Computed values

formula	symmetry	theory	result
TiSiO4	P-3m1, No. 164	PET-OMat-S (machine-learned potential)	unit cell volume (Z = 2) 247.0 Å³; volume per atom 20.58 Å³
Ba3ZrTi2O9	Cmm2	PET-MAD-S 1.6 (machine-learned potential)	unit cell volume (Z = 2) 409.2 Å³
intermetallic La6Co2Ni	P-31m, No. 162	SOGGA	unit cell volume (Z = 1) 256.9 Å³; volume per atom 28.54 Å³
K2MnF2Cl4	I4/mmm, No. 139	MACE-MPA-0 (machine-learned potential)	unit cell volume (18 atoms) 451.9 Å³; volume per atom 25.11 Å³